compound; symmetry; theory; result
rubidium thallium oxide Rb2Tl4O7; P-31m; HSE06; "theoretical E_g (direct) 1.19 eV; theoretical band gap with SOC 1.11 eV; theoretical minimum direct band gap with spin-orbit coupling 1.15 eV"
barium tungsten oxide BaW2O6; C2/m; HSE06; theoretical E_g (direct) 2.57 eV